compound & space group & case & method & remark & result \\
\hline
Ag7Sb & P4/mmm & - & r2SCAN+rVV10 & - & mass density 10.15 g cm⁻³; E_coh per atom 3.09 eV atom⁻¹; D(E_F) 0.279 per eV per atom \\
C14H22I2N2O4PtS2 & P-1 & - & r2SCAN+rVV10 & - & C24 -0.6 GPa; C25 5.6 GPa; C26 -2.1 GPa; C34 -6.0 GPa; C35 4.5 GPa; C36 -1.7 GPa \\
LaRh(111)/InAs(110) junction & - & - & r2SCAN+rVV10 & this method failed a lab check: work of separation & ideal work of separation (W_sep) 1.70 J m-2 \\
ordered Cd0.75Zn0.25Te & P-43m & point defect Te_Zn & r2SCAN+rVV10 with HSE06 band edges & - & number of unpaired electrons in the +2 charge state 0.00; number of unpaired electrons in the +1 charge state 1; number of unpaired electrons in the 0 charge state 0.00; number of unpaired electrons in the -1 charge state 1; number of unpaired electrons in the -2 charge state 0.00 \\